We ran HSE06 on Mo3PtSe8 (R-3) and found that its cell volume V (hexagonal axes, 36 atoms) is 708.2 Å³.